Simulation summary

1. CaRh6SiP3 in P-6m2: r²SCAN field gradient Vzz (P) -2.14 ×10²¹ V/m², field gradient's asymmetry (P) 0.90
2. SrCo(CO3)2 in P-1, No. 2: r²SCAN+U field gradient Vzz (Sr) -3.72 ×10²¹ V/m², field gradient's asymmetry (Sr) 0.10, quadrupole coupling size (Sr) 27.4 MHz, highest NQR line (Sr) 4.56 MHz, field gradient Vzz (Co) 9.54 ×10²¹ V/m², field gradient's asymmetry (Co) 0.07
3. ZnCoSi2O6 in C2/c, No. 15: r²SCAN+U field gradient Vzz (Zn) -9.49 ×10²¹ V/m², field gradient's asymmetry (Zn) 0.34, quadrupole coupling size (Zn) 28.0 MHz, highest NQR line (Zn) 8.22 MHz, field gradient Vzz (Co) 9.50 ×10²¹ V/m², field gradient's asymmetry (Co) 0.42
4. FrAgF6 in R-3m, No. 166: r²SCAN field gradient Vzz (Fr) -5.33 ×10²¹ V/m², field gradient's asymmetry (Fr) 0.00, field gradient Vzz (Ag) 0.45 ×10²¹ V/m², field gradient's asymmetry (Ag) 0.00, field gradient Vzz (F) 30.3 ×10²¹ V/m², field gradient's asymmetry (F) 0.04
5. K3NaVCl6 in R-3c, No. 167: r²SCAN+U+rVV10 field gradient Vzz (Cl) 4.85 ×10²¹ V/m², field gradient's asymmetry (Cl) 0.22, quadrupole coupling size (Cl) 9.59 MHz, highest NQR line (Cl) 4.83 MHz
6. Tb3Ni13B2 in P6/mmm: r²SCAN field gradient Vzz (B) -0.61 ×10²¹ V/m², field gradient's asymmetry (B) 0.00, quadrupole coupling size (B) 0.599 MHz, highest NQR line (B) 0.299 MHz
7. Rb2La2PuO6 in C2/m, No. 12: r²SCAN+U field gradient Vzz (Rb) -7.54 ×10²¹ V/m², field gradient's asymmetry (Rb) 0.02, quadrupole coupling size (Rb) 24.3 MHz, highest NQR line (Rb) 12.2 MHz, field gradient Vzz (La) 24.1 ×10²¹ V/m², field gradient's asymmetry (La) 0.08
8. PtAu2Sn2Bi2 in C2/m, No. 12: r²SCAN field gradient Vzz (Sn) 18.4 ×10²¹ V/m², field gradient's asymmetry (Sn) 0.65, field gradient Vzz (Bi) -39.0 ×10²¹ V/m², field gradient's asymmetry (Bi) 0.40, quadrupole coupling size (Bi) 398 MHz, highest NQR line (Bi) 65.5 MHz
9. La6RhZn5 in Immm: r²SCAN field gradient Vzz (Rh) 3.90 ×10²¹ V/m², field gradient's asymmetry (Rh) 0.71
10. Pb4La3BiO14 in C2, No. 5: r²SCAN field gradient Vzz (Bi) 17.9 ×10²¹ V/m², field gradient's asymmetry (Bi) 0.12, quadrupole coupling size (Bi) 183 MHz, highest NQR line (Bi) 30.5 MHz
11. Ag2Al2SeS3 in C2, No. 5: r²SCAN field gradient Vzz (Ag) 5.22 ×10²¹ V/m², field gradient's asymmetry (Ag) 0.27, field gradient Vzz (Al) 0.29 ×10²¹ V/m², field gradient's asymmetry (Al) 0.43, quadrupole coupling size (Al) 1.03 MHz, highest NQR line (Al) 0.299 MHz
12. K4MnO4 in P-1: r²SCAN+U field gradient Vzz (Mn) 4.07 ×10²¹ V/m², field gradient's asymmetry (Mn) 0.64, quadrupole coupling size (Mn) 32.5 MHz, highest NQR line (Mn) 9.12 MHz
13. CeRu2B2 in Fddd, No. 70: r²SCAN field gradient Vzz (Ru) 13.2 ×10²¹ V/m², field gradient's asymmetry (Ru) 0.45, quadrupole coupling size (Ru) 147 MHz, highest NQR line (Ru) 42.5 MHz, field gradient Vzz (B) -1.05 ×10²¹ V/m², field gradient's asymmetry (B) 0.78
14. Sc2Pt5Ga in Pbam, No. 55: r²SCAN field gradient Vzz (Sc) -1.27 ×10²¹ V/m², field gradient's asymmetry (Sc) 0.02, quadrupole coupling size (Sc) 6.74 MHz, highest NQR line (Sc) 1.45 MHz, field gradient Vzz (Ga) -3.88 ×10²¹ V/m², field gradient's asymmetry (Ga) 0.90
15. HfTa(PO4)3 in R3c: r²SCAN field gradient Vzz (Hf) 7.84 ×10²¹ V/m², field gradient's asymmetry (Hf) 0.00, quadrupole coupling size (Hf) 639 MHz, highest NQR line (Hf) 137 MHz, field gradient Vzz (Ta) 0.30 ×10²¹ V/m², field gradient's asymmetry (Ta) 0.00
16. CsLiF2 in C2/c: r²SCAN field gradient Vzz (Cs) 6.99 ×10²¹ V/m², field gradient's asymmetry (Cs) 0.76, quadrupole coupling size (Cs) 0.580 MHz, highest NQR line (Cs) 0.117 MHz, field gradient Vzz (Li) 0.103 ×10²¹ V/m², field gradient's asymmetry (Li) 0.29
17. Hf3Zr4Co2 in C2/m: r²SCAN field gradient Vzz (Co) 6.77 ×10²¹ V/m², field gradient's asymmetry (Co) 0.46, quadrupole coupling size (Co) 68.8 MHz, highest NQR line (Co) 14.4 MHz
18. Sn3SeS2 in Immm: r²SCAN+rVV10 field gradient Vzz (Se) -2.27 ×10²¹ V/m², field gradient Vzz (S) 0.49 ×10²¹ V/m², quadrupole coupling size (S) 0.819 MHz, highest NQR line (S) 0.410 MHz
19. RbKRuCl6 in P312, No. 149: r²SCAN+rVV10 field gradient Vzz (Rb) 0.37 ×10²¹ V/m², field gradient's asymmetry (Rb) 0.43, quadrupole coupling size (Rb) 1.19 MHz, highest NQR line (Rb) 0.612 MHz, field gradient Vzz (K) 1.68 ×10²¹ V/m², field gradient's asymmetry (K) 0.02
20. Mg2AgIn in P4/mmm, No. 123: r²SCAN field gradient Vzz (Mg) 0.21 ×10²¹ V/m², field gradient's asymmetry (Mg) 0.00, quadrupole coupling size (Mg) 1.02 MHz, highest NQR line (Mg) 0.307 MHz, field gradient Vzz (Ag) 3.33 ×10²¹ V/m², field gradient's asymmetry (Ag) 0.00
21. Cs2PbCoBr6 in C2/m: r²SCAN+U+rVV10 field gradient Vzz (Cs) 3.40 ×10²¹ V/m², field gradient's asymmetry (Cs) 0.37, quadrupole coupling size (Cs) 0.282 MHz, highest NQR line (Cs) 0.060 MHz, field gradient Vzz (Pb) -8.02 ×10²¹ V/m², field gradient's asymmetry (Pb) 0.35
22. Cr2CoPd9 in P4/mmm: r²SCAN field gradient Vzz (Co) 0.96 ×10²¹ V/m², field gradient's asymmetry (Co) 0.00, quadrupole coupling size (Co) 9.70 MHz, highest NQR line (Co) 2.08 MHz
23. K4CoP2S8 in P-1: r²SCAN+rVV10 field gradient Vzz (Co) 9.80 ×10²¹ V/m², field gradient's asymmetry (Co) 0.43, quadrupole coupling size (Co) 99.5 MHz, highest NQR line (Co) 20.9 MHz, field gradient Vzz (P) -2.09 ×10²¹ V/m², field gradient's asymmetry (P) 0.94
24. MnTeF2 in R-3m, No. 166: r²SCAN+U+rVV10 field gradient Vzz (F) -3.05 ×10²¹ V/m², field gradient's asymmetry (F) 0.00
25. V2NiGa in P4/mmm: r²SCAN field gradient Vzz (V) -0.62 ×10²¹ V/m², field gradient's asymmetry (V) 0.89, quadrupole coupling size (V) 0.781 MHz, highest NQR line (V) 0.153 MHz, field gradient Vzz (Ni) -3.46 ×10²¹ V/m², field gradient's asymmetry (Ni) 0.00
26. YSb5O12 in R-3m, No. 166: r²SCAN field gradient Vzz (Y) -1.44 ×10²¹ V/m², field gradient's asymmetry (Y) 0.00
27. YAg2Al2 in I4/mmm: r²SCAN field gradient Vzz (Y) 4.38 ×10²¹ V/m², field gradient's asymmetry (Y) 0.00, field gradient Vzz (Ag) -1.09 ×10²¹ V/m², field gradient's asymmetry (Ag) 0.00, field gradient Vzz (Al) -0.79 ×10²¹ V/m², field gradient's asymmetry (Al) 0.00
28. Sr2SnBi4 in I4/mmm, No. 139: r²SCAN+rVV10 field gradient Vzz (Bi) -65.3 ×10²¹ V/m², field gradient's asymmetry (Bi) 0.83, quadrupole coupling size (Bi) 666 MHz, highest NQR line (Bi) 105 MHz
29. Ca2Pd2Ag in C2/c: r²SCAN field gradient Vzz (Ca) 1.87 ×10²¹ V/m², field gradient's asymmetry (Ca) 0.35, quadrupole coupling size (Ca) 1.85 MHz, highest NQR line (Ca) 0.391 MHz, field gradient Vzz (Pd) 11.7 ×10²¹ V/m², field gradient's asymmetry (Pd) 0.82
30. V4C3S in P63/mmc, No. 194: r²SCAN field gradient Vzz (S) 2.76 ×10²¹ V/m², field gradient's asymmetry (S) 0.07, quadrupole coupling size (S) 4.63 MHz, highest NQR line (S) 2.32 MHz
31. LiEuLuS3 in C2/m, No. 12: r²SCAN field gradient Vzz (Li) -0.12 ×10²¹ V/m², field gradient's asymmetry (Li) 0.45, quadrupole coupling size (Li) 0.115 MHz, highest NQR line (Li) 0.059 MHz, field gradient Vzz (Eu) 6.06 ×10²¹ V/m², field gradient's asymmetry (Eu) 0.14
32. FrAuUTe3 in Cmcm, No. 63: r²SCAN+rVV10 field gradient Vzz (Fr) 11.9 ×10²¹ V/m², field gradient's asymmetry (Fr) 0.39